Simulation summary

When PtCs2Cl3F [Amm2] is calculated with r²SCAN + SOC, the hole-band spin splitting is 8 meV, the k-linear spin-splitting coefficient of the valence band is 0.07 eV Å and the conduction-band spin splitting Δ_c is 0.00 meV.
We ran r²SCAN + SOC on RhScSr3O6 [R-3c] and found that its hole-band spin splitting is 0.00 meV, its k-linear spin-splitting coefficient of the valence band is 0.00 eV Å, its conduction-band spin splitting Δ_c is 0.00 meV and its conduction-band spin-splitting coefficient α is 0.00 eV Å.